zincblende cadmium monosulfide [F4̄3m], Crᵢ, at the allowed chemical potentials that minimize its formation energy / r2SCAN with HSE06 band edges (remark: further charges may be stable) / formation energy with Fermi level in mid gap 0.99 eV
BaAgScTe2Se [Cmcm] / r2SCAN+rVV10 / electron density of states mass 0.72 m_e / effective density of conduction states at 300 K 1.5e+19 per cm³ / distance to the next conduction band 0.14 eV / hole mass 0.43 m_e / hole density of states mass 0.48 m_e / effective density of valence states at 300 K 8.4e+18 per cm³
P in place of Ge or Si at the interface of NiSi0.5Ge0.5(10-1) on Si0.5Ge0.5(111), 1.88×10¹⁴ per cm² / DFT (r2SCAN) (remark: an idealized interface; this method failed its lab check) / electron barrier 0.40 eV / hole barrier 0.20 eV
SnAlBrCl₄ [C2/m] / r2SCAN+SOC / valence spin splitting 0.00 meV / valence spin splitting coefficient α 0.00 eV Å / conduction spin splitting 0.00 meV / conduction spin splitting coefficient α 0.00 eV Å
Ni₉Mn₂As [P4/mmm] / DFT (r2SCAN) / magnetisation 1.06 T / spin polarisation at Fermi level -31 %
SrSbO3 [R-3] / hybrid DFT (HSE06) (remark: doubtful: two programs disagree under PBEsol) / theoretical band gap 2.17 eV
Zn₄CdTeSe₄ [Imm2], (100) surface plane / DFT (r2SCAN) / surface energy 0.34 J/m2
ordered Mg₀.₇₅Cd₀.₂₅Te [P4̄m2], V_Mg, Wyckoff position 2f (0.5, 0.5, 0.25) / r2SCAN+rVV10 with HSE06 band edges / unpaired electrons (charge +2) 0.00 / unpaired electrons (charge -1) 1 / unpaired electrons (charge -2) 0.00
Cs4La3SmSe8 [R-3m] / r2SCAN+rVV10 / electron density of states mass 0.90 m_e / effective density of conduction states at 300 K 2.1e+19 per cm³ / distance to the next conduction band 0.02 eV / hole mass 1.1 m_e / hole density of states mass 2.1 m_e / effective density of valence states at 300 K 7.4e+19 per cm³
BaAu2GaSn [I-4m2] / DFT (r2SCAN) / theoretical band gap 0.00 eV
In₃Ag₄TlS₈ [P4̄m2], (001) surface plane / r2SCAN+rVV10 / surface energy 0.40 J/m2
SnCu₁₄Ni [Amm2] / DFT (r2SCAN) / mean Bader charge (Ni) -0.17 e / mean Bader charge (Cu) -0.01 e / mean Bader charge (Sn) 0.38 e
Bi₂WO₁₀Te₂ [C2/c], Sn_Bi / r2SCAN+rVV10 with HSE06 band edges / transition level above valence band (+1/-1) 2.06 eV / transition level below conduction band (+1/-1) 1.85 eV
Cu₂SrO₃ [Cmmm], Sr vacancy migration, ion charge: 2, path: the easiest that leads in all three directions / r2SCAN on a learned potential's paths / migration barrier in all three directions 3.74 eV
Sn₅S₂Se₂Te [R3m], +2.4% biaxial strain parallel to (101̄0) / DFT-PBEsol (remark: without LO-TO splitting) / top optical phonon 205 cm-1
AlNaTe₂ [I4/mcm] / r2SCAN+rVV10 / density 4.42 g/cm³ / energy above competing phases -5 meV/atom / cohesive energy 3.28 eV/atom
FeScGe [P6̄2m] / DFT-PBEsol / plasma energy (carriers by spin, each) 1.2 eV / states at Fermi level (carriers by spin, each) 0.52 per eV per atom / electron phonon coupling lambda (carriers by spin, each) 1.01 / transport electron phonon coupling (carriers by spin, each) 0.99
RhTlO₂ [P2₁/m] / r2SCAN+rVV10 / mean electron mass 0.35 m_e
NiGa2O4 [P4122] / r2SCAN+U and PBEsol+U / electronic permittivity 4.44 / ionic permittivity 5.78 / refractive index 2.11 / birefringence 0.001 / reflectance below the gap 0.127 / electronic polarisability 9.00 Å³ per formula unit
ZrMg₂O₄ [C2/m] / DFT (r2SCAN) / mean Bader basin volume (Mg) 4.9 Å³ / mean Bader basin volume (Zr) 10.4 Å³ / mean Bader basin volume (O) 17.5 Å³
Zn₂LaLiGe₂ [P3̄m1] / DFT (r2SCAN) / field gradient's asymmetry (Zn) 0.00 / quadrupole coupling size (Zn) 11.8 MHz / highest NQR line (Zn) 3.54 MHz / field gradient Vzz (Ge) 1.45 ×10²¹ V/m² / field gradient's asymmetry (Ge) 0.00 / quadrupole coupling size (Ge) 6.85 MHz
PdLi₃F₆ [R3̄] / DFT (r2SCAN) / energy above hull 55 meV/atom / cohesive energy 3.87 eV/atom / density 3.60 g/cm³
SrCrAtO6 [P312] / DFT (r2SCAN) / nearest neighbours (Cr–O) 1.92 Å / nearest neighbours (At–O) 2.07 Å / nearest neighbours (Sr–O) 2.54 Å
Er₂K₃SbTe₆ [C2/m] / r2SCAN+rVV10 / electron density of states mass 3.3 m_e / effective density of conduction states at 300 K 1.5e+20 per cm³ / distance to the next conduction band 0.03 eV / hole mass 1.2 m_e / hole density of states mass 4.8 m_e / effective density of valence states at 300 K 2.7e+20 per cm³